Simulation summary

NaLaPo2 (#227)
functional: r2SCAN+rVV10
volume of the unit cell (64 atoms): 2329 Å³

Sr2SnSe4 (#40)
functional: r2SCAN+rVV10
volume of the unit cell (Z = 4): 843.1 Å³

D019 MoCo3 (#194)
functional: EAM (force field)
volume of the unit cell: 97.70 Å³
number of atoms in the cell: 8

PIN (Pb2InNbO6) (#123)
functional: MACE-MPA-0 (machine-learned potential)
volume of the unit cell: 144.1 Å³
number of formula units Z: 1

LaAu3O6 (#59)
functional: r2SCAN
volume of the unit cell (20 atoms): 305.2 Å³

Sr2CrTaO6 (#87)
functional: r2SCAN
volume of the unit cell: 245.0 Å³
number of atoms in the cell: 20

TiPd2Al (#194)
functional: PET-OMAD-S (machine-learned potential)
volume of the unit cell: 124.4 Å³
number of formula units Z: 2

Tl2Ti4O9 (#12)
functional: r2SCAN+rVV10
volume of the unit cell (Z = 4): 820.2 Å³
volume per atom: 13.67 Å³

Ba2PdH4 (#14)
functional: r2SCAN+rVV10
volume of the unit cell: 496.7 Å³
number of formula units Z: 4

Cu4TiSe4 (#121)
functional: LDA
volume of the unit cell: 336.9 Å³
number of atoms in the cell: 18

Mg2SnHg2S5 (R3m)
functional: MACE-MPA-0 (machine-learned potential)
volume of the unit cell (hexagonal axes, Z = 3): 625.4 Å³

ZrTaC2 (#164)
functional: PBEsol
volume of the unit cell: 141.3 Å³
number of atoms in the cell: 12

Pb2BO3Br (#150)
functional: AM05
volume of the unit cell (7 atoms): 147.6 Å³

NiAgIr3 (#8)
functional: PET-OMat-S (machine-learned potential)
volume of the unit cell: 144.3 Å³
number of formula units Z: 2

YAlSi (#194)
functional: r2SCAN
volume of the unit cell (12 atoms): 241.1 Å³
volume per atom: 20.09 Å³

NiPd2 (#139)
functional: r2SCAN
volume of the unit cell (Z = 2): 81.72 Å³

gamma-nickel
functional: PBEsol
volume of the unit cell (4 atoms): 41.57 Å³
volume per atom: 10.39 Å³

Y2Au2In (#127)
functional: r2SCAN
volume of the unit cell (10 atoms): 234.0 Å³
volume per atom: 23.40 Å³

infinite-layer LaNiO2
functional: vdW-DF-cx
volume of the unit cell (4 atoms): 51.16 Å³

Rb2SbBr6 (Fm-3m)
functional: r2SCAN+rVV10
volume of the unit cell: 1194 Å³
number of atoms in the cell: 36

ordered Mg0.4Cd0.2Zn0.4S (#119)
functional: optB86b-vdW
volume of the unit cell: 439.9 Å³
number of atoms in the cell: 20
volume per atom: 22.00 Å³

Hf2In2C (#166)
functional: LDA
volume of the unit cell (hexagonal axes, Z = 3): 277.7 Å³

InGaAlAs3 (#156)
functional: GFN1-xTB (tight binding)
volume of the unit cell (Z = 1): 143.1 Å³
volume per atom: 23.85 Å³

Li2PdSb (#216)
functional: PBEsol
volume of the unit cell: 249.5 Å³
number of atoms in the cell: 16

MnFeSb2 (#164)
functional: r2SCAN
volume of the unit cell: 81.92 Å³
number of atoms in the cell: 4

ordered Sn0.5Si0.5P (#122)
functional: HISS
volume of the unit cell: 341.5 Å³
number of atoms in the cell: 16
volume per atom: 21.34 Å³

W4Mo (#2)
functional: PBEsol
volume of the unit cell: 78.12 Å³
number of formula units Z: 1
volume per atom: 15.62 Å³

MgZr3Ir2NiIn2 (#38)
functional: HSE12s
volume of the unit cell (18 atoms): 326.4 Å³

PtZnGa (#129)
functional: r2SCAN
volume of the unit cell (Z = 2): 103.6 Å³

PuMoN3 (P21/m)
functional: r2SCAN
volume of the unit cell (10 atoms): 151.7 Å³

AlNbP2Cl2 (#10)
functional: PBE+D3(BJ)
volume of the unit cell: 114.0 Å³
number of atoms in the cell: 6

Rb2MgSiTe4 (#121)
functional: r2SCAN
volume of the unit cell: 568.6 Å³
number of formula units Z: 2